Simulation summary

Compound & Symmetry & Functional & Result \\
\hline
NbTl₃O₄ & Imm2 & r2SCAN & electron occupation of the 2p subshell per oxygen atom 4.8; oxygen 2p band centre (filled states only, valence band top at zero) -2.32 eV \\
FeMo₃V₄ & P4/mmm & r2SCAN & electron occupation of the 3d subshell per vanadium atom 3.9; occupied V 3d band centre relative to E_F -1.83 eV; electron occupation of the 4d subshell per molybdenum atom 5.4; occupied Mo 4d band centre relative to E_F -2.28 eV; electron occupation of the 3d subshell per iron atom 6.7; occupied Fe 3d band centre relative to E_F -2.82 eV \\
GdAu3Al7 & R-3c & r2SCAN & electron occupation of the 3p subshell per aluminum atom 2.2; occupied Al 3p band centre relative to E_F -3.81 eV \\
ordered MgTe₀.₅Se₀.₅ & R3m & r2SCAN+rVV10 & electron occupation of the 5s subshell per tellurium atom 1.9; tellurium 5s band centre (filled states only, valence band top at zero) -10.03 eV; electron occupation of the 5p subshell per tellurium atom 5.4; tellurium 5p band centre (filled states only, valence band top at zero) -1.51 eV; electron occupation of the 4p subshell per selenium atom 5.4; selenium 4p band centre (filled states only, valence band top at zero) -2.22 eV \\
Cr₃Li₃GeO₈ & R3̄m & r2SCAN+U & electron occupation of the 2p subshell per oxygen atom 5.1; oxygen 2p band centre (filled states only, valence band top at zero) -3.40 eV \\
ScPTe & Pmm2 & r2SCAN+rVV10 & electron occupation of the 3d subshell per scandium atom 1.9; occupied Sc 3d band centre relative to E_F -2.31 eV; electron occupation of the 3p subshell per phosphorus atom 3.6; occupied P 3p band centre relative to E_F -4.18 eV; electron occupation of the 5s subshell per tellurium atom 1.8; occupied Te 5s band centre relative to E_F -10.64 eV \\
PaLi₂Te₃ & C2/m & r2SCAN+rVV10 & electron occupation of the 6d subshell per protactinium atom 2.5; electron occupation of the 5f subshell per protactinium atom 1.8; protactinium 5f band centre (filled states only, valence band top at zero) -0.72 eV; electron occupation of the 5s subshell per tellurium atom 1.7; tellurium 5s band centre (filled states only, valence band top at zero) -10.87 eV; electron occupation of the 5p subshell per tellurium atom 4.6 \\
AlZn₂Pt₈ & C2/m & r2SCAN & electron occupation of the 5d subshell per platinum atom 9.1; occupied Pt 5d band centre relative to E_F -3.45 eV; electron occupation of the 3d subshell per zinc atom 10; occupied Zn 3d band centre relative to E_F -7.39 eV; electron occupation of the 3p subshell per aluminum atom 2.2; occupied Al 3p band centre relative to E_F -4.93 eV \\
PuNi4Au & F-43m & r2SCAN & electron occupation of the 6d subshell per plutonium atom 3.3; occupied Pu 6d band centre relative to E_F -3.25 eV; electron occupation of the 5f subshell per plutonium atom 5.2; occupied Pu 5f band centre relative to E_F -1.44 eV; electron occupation of the 3d subshell per nickel atom 8.8; occupied Ni 3d band centre relative to E_F -1.76 eV \\
PdLaSi₃ & P2/m & r2SCAN & electron occupation of the 5d subshell per lanthanum atom 2.3; occupied La 5d band centre relative to E_F -2.60 eV; electron occupation of the 4f subshell per lanthanum atom 0.2; occupied La 4f band centre relative to E_F -1.96 eV; electron occupation of the 4d subshell per palladium atom 9.2; occupied Pd 4d band centre relative to E_F -4.18 eV \\
YCeH₂Cl₄ & P6̄m2 & r2SCAN+rVV10 & electron occupation of the 3p subshell per chlorine atom 5.4; chlorine 3p band centre (filled states only, valence band top at zero) -4.52 eV \\
In₃AgPt₂La₃ & P6̄2m & r2SCAN & electron occupation of the 4d subshell per silver atom 9.7; occupied Ag 4d band centre relative to E_F -5.36 eV; electron occupation of the 5s subshell per indium atom 1.2; occupied In 5s band centre relative to E_F -5.50 eV; electron occupation of the 5p subshell per indium atom 2.1; occupied In 5p band centre relative to E_F -2.18 eV \\
Zn₂CaSr₂Ge₂ & R3̄m & r2SCAN+rVV10 & electron occupation of the 3d subshell per zinc atom 10; occupied Zn 3d band centre relative to E_F -7.78 eV; electron occupation of the 4s subshell per germanium atom 1.7; occupied Ge 4s band centre relative to E_F -8.73 eV; electron occupation of the 4p subshell per germanium atom 4.3; occupied Ge 4p band centre relative to E_F -2.43 eV \\
Ba₂CdB₂O₆ & C2/m & r2SCAN & electron occupation of the 5p subshell per barium atom 5.9; barium 5p band centre (filled states only, valence band top at zero) -10.60 eV; electron occupation of the 4d subshell per cadmium atom 9.9; cadmium 4d band centre (filled states only, valence band top at zero) -6.51 eV; electron occupation of the 2p subshell per boron atom 1.1; boron 2p band centre (filled states only, valence band top at zero) -3.97 eV \\
HfZrMnCo & P4mm & r2SCAN & electron occupation of the 5d subshell per hafnium atom 3.3; occupied Hf 5d band centre relative to E_F -2.14 eV; electron occupation of the 4d subshell per zirconium atom 3.2; occupied Zr 4d band centre relative to E_F -2.06 eV; electron occupation of the 3d subshell per manganese atom 5.6; occupied Mn 3d band centre relative to E_F -2.45 eV \\
Y₄PI₅ & C2/m & r2SCAN+rVV10 & electron occupation of the 4d subshell per yttrium atom 2.2; electron occupation of the 3p subshell per phosphorus atom 3.8; occupied P 3p band centre relative to E_F -3.76 eV; electron occupation of the 5p subshell per iodine atom 5.3; occupied I 5p band centre relative to E_F -4.97 eV \\
Bi₂WSc₆ & P6̄2m & r2SCAN & electron occupation of the 3d subshell per scandium atom 1.8; occupied Sc 3d band centre relative to E_F -1.47 eV; electron occupation of the 5d subshell per tungsten atom 5.3; occupied W 5d band centre relative to E_F -1.45 eV; electron occupation of the 6s subshell per bismuth atom 1.7; occupied Bi 6s band centre relative to E_F -11.45 eV \\
In₇Ag₅Ca & Imm2 & r2SCAN & electron occupation of the 4d subshell per silver atom 9.8; occupied Ag 4d band centre relative to E_F -5.38 eV; electron occupation of the 5s subshell per indium atom 1.3; occupied In 5s band centre relative to E_F -5.54 eV; electron occupation of the 5p subshell per indium atom 2.3; occupied In 5p band centre relative to E_F -3.36 eV \\
C13H9N5O2 & P-1 & r2SCAN+rVV10 & electron occupation of the 2p subshell per carbon atom 2.8; carbon 2p band centre (filled states only, valence band top at zero) -4.93 eV; electron occupation of the 1s subshell per hydrogen atom 0.7; hydrogen 1s band centre (filled states only, valence band top at zero) -6.01 eV; electron occupation of the 2p subshell per oxygen atom 4.4; oxygen 2p band centre (filled states only, valence band top at zero) -3.59 eV \\
Al₂In₃Y₃ & Cmcm & r2SCAN & electron occupation of the 4d subshell per yttrium atom 2.1; occupied Y 4d band centre relative to E_F -1.69 eV; electron occupation of the 5s subshell per indium atom 1.0; occupied In 5s band centre relative to E_F -6.05 eV; electron occupation of the 5p subshell per indium atom 2.3; occupied In 5p band centre relative to E_F -2.56 eV \\
AlCoFe₇Nb₃ & P3m1 & r2SCAN & electron occupation of the 4d subshell per niobium atom 4.4; occupied Nb 4d band centre relative to E_F -2.48 eV; electron occupation of the 3d subshell per iron atom 6.7; occupied Fe 3d band centre relative to E_F -2.70 eV; electron occupation of the 3d subshell per cobalt atom 7.8; occupied Co 3d band centre relative to E_F -2.81 eV \\
Au₃AgLa₂Ge₄ & P4̄m2 & r2SCAN & electron occupation of the 5d subshell per lanthanum atom 2.1; occupied La 5d band centre relative to E_F -2.69 eV; electron occupation of the 4f subshell per lanthanum atom 0.2; occupied La 4f band centre relative to E_F -1.84 eV; electron occupation of the 4d subshell per silver atom 9.7; occupied Ag 4d band centre relative to E_F -5.23 eV \\
SnGe2Te3 & Immm & r2SCAN+rVV10 & electron occupation of the 5s subshell per tellurium atom 1.8; occupied Te 5s band centre relative to E_F -11.81 eV; electron occupation of the 5p subshell per tellurium atom 4.2; occupied Te 5p band centre relative to E_F -3.40 eV \\
ZnPd₃Ca₃ & Cmcm & r2SCAN & electron occupation of the 4d subshell per palladium atom 9.7; occupied Pd 4d band centre relative to E_F -3.02 eV; electron occupation of the 3d subshell per zinc atom 10; occupied Zn 3d band centre relative to E_F -7.33 eV \\
CaB₄S₇ & Pmn2₁ & r2SCAN & electron occupation of the 2p subshell per boron atom 2.4; electron occupation of the 3p subshell per sulfur atom 4.4; sulfur 3p band centre (filled states only, valence band top at zero) -3.13 eV \\
ZnAuLaGe₂ & I4̄m2 & r2SCAN & electron occupation of the 3d subshell per zinc atom 10; occupied Zn 3d band centre relative to E_F -8.19 eV; electron occupation of the 4s subshell per germanium atom 1.5; occupied Ge 4s band centre relative to E_F -9.46 eV; electron occupation of the 4p subshell per germanium atom 3.2; occupied Ge 4p band centre relative to E_F -3.86 eV \\
C22H22N6O4 & P-1 & r2SCAN+rVV10 & electron occupation of the 2p subshell per nitrogen atom 3.5; nitrogen 2p band centre (filled states only, valence band top at zero) -4.82 eV \\
Sn₂AlTlF₈ & P1̄ & r2SCAN & electron occupation of the 5s subshell per tin atom 1.7; tin 5s band centre (filled states only, valence band top at zero) -3.30 eV; electron occupation of the 5p subshell per tin atom 0.9; tin 5p band centre (filled states only, valence band top at zero) -3.57 eV; electron occupation of the 2p subshell per fluorine atom 5.6; fluorine 2p band centre (filled states only, valence band top at zero) -4.17 eV \\
CuPd₃Y₂Si₄ & P4̄m2 & r2SCAN & electron occupation of the 3p subshell per silicon atom 3.0; occupied Si 3p band centre relative to E_F -3.60 eV \\
InAu₄Sc & C2/m & r2SCAN & electron occupation of the 3d subshell per scandium atom 1.9; occupied Sc 3d band centre relative to E_F -2.75 eV; electron occupation of the 5d subshell per gold atom 9.6; occupied Au 5d band centre relative to E_F -4.80 eV; electron occupation of the 5s subshell per indium atom 1.4; occupied In 5s band centre relative to E_F -5.83 eV \\
Pd₃Ni₃Ge₂Si & P6̄2m & r2SCAN & electron occupation of the 3d subshell per nickel atom 8.9; occupied Ni 3d band centre relative to E_F -1.96 eV; electron occupation of the 4d subshell per palladium atom 9.3; occupied Pd 4d band centre relative to E_F -3.62 eV; electron occupation of the 4s subshell per germanium atom 1.4; occupied Ge 4s band centre relative to E_F -9.62 eV \\
PdMgLiF₆ & P4₂nm & r2SCAN & electron occupation of the 4d subshell per palladium atom 7.9; palladium 4d band centre (filled states only, valence band top at zero) -3.14 eV; electron occupation of the 2p subshell per fluorine atom 5.7; fluorine 2p band centre (filled states only, valence band top at zero) -3.96 eV \\